Simulation summary

r2SCAN run on monoclinic CaHfGeO5 (C2/c), +2% biaxial strain parallel to (001) finished: static dielectric constant = 18
r2SCAN run on Ni2TiGa (P63/mmc) finished: interband ε2 (3 eV) = 22, interband ε2 (5 eV) = 6.4
EAM (force field) run on tetragonal AuAg3 (I4/mmm), -3% biaxial strain parallel to (001) finished: lowest optical phonon at the zone centre (negative if imaginary) = 95.12 cm⁻¹
r2SCAN run on hexagonal LuLiO2 (P6_3/mmc) finished: volume = 14 Å³ per atom
r2SCAN + spin-orbit coupling run on ScCoZn2 (Cmcm) finished: orbital moments (spins along a, Sc) = 0.001 μB, orbital moments (spins along a, Co) = 0.051 μB
r2SCAN run on Hf3IrCu2 (P-3m1) finished: plasma frequency = 3.00 eV, rms Fermi velocity = 2.83 ×10⁵ m/s, resistivity times mean free path = 17.3 ×10⁻¹⁶ Ω m², lowest plasma frequency = 2.83 eV, highest plasma frequency = 3.33 eV, resistivity times mean free path along best axis = 14.2 ×10⁻¹⁶ Ω m²
r2SCAN+rVV10 run on tetragonal Bi2OSe2 (P4/nmm), T = 300 K finished: lattice thermal conductivity = 1.9 W/(m K), isotopically pure lattice thermal conductivity = 1.9 W/(m K), lattice thermal conductivity in 100 nm grains = 1.6 W/(m K), lattice thermal diffusivity = 1.1 mm²/s, isochoric heat capacity = 1.64 MJ/(m³ K), heat capacity weighted anharmonic linewidth percent of frequency = 5.7
r2SCAN+rVV10 run on ZnSe(110) (F-43m) with a Hf(10-11) (P6_3/mmc) overlayer (remark: this method failed a lab check: work of separation) finished: work of separation = 2.14 J/m²
r2SCAN+U ΔSCF, scaled to measurement run on LaGdO3 (Pnma), site: Gd finished: estimated energy of Ce³⁺'s lowest 4f-5d absorption = 2.57 eV
r2SCAN run on Mn3Te2Se2 (C2/m) finished: mean Bader charge (Mn) = 1.06 e, mean Bader charge (Te) = -0.65 e, mean Bader charge (Se) = -0.94 e
r2SCAN+rVV10 shifted to the HSE06 gap run on monoclinic SnNS (P2_1/c) finished: calculated onset above band gap = 0.05 eV, onset of direct absorption at 10 per μm = 2.42 eV, efficiency of an ideal solar cell 0.5 μm thick by direct absorption = 22.2 %
G0W0+BSE run on rhombohedral MgAl2TiO6 (R3), -1.2% axial strain in the [0001] direction finished: binding energy of the lowest direct exciton = 1.289 eV, energy of the lowest bright exciton = 5.338 eV, refractive index at 589 nm with excitons = 1.944
r2SCAN+U run on trigonal Ta2MoO6 (P-31m) finished: shear modulus = 93 GPa, Young's modulus = 241 GPa
HSE06 run on MgZr2Si (P4/mmm), on the lattice of MgZr2Ga finished: density of states within about 0.2 eV of the Fermi level = 0.694 states/eV per atom, mean Fermi velocity = 4.215 10⁵ m/s
r2SCAN+rVV10 run on orthorhombic CdGaAsS (Pca2_1) finished: net magnetic moment = 0.0 μB per atom
HSE06 run on triclinic Sr3PaV2O9 (P1) finished: calculated least direct gap = 1.87 eV, calculated band gap with spin-orbit coupling = 1.83 eV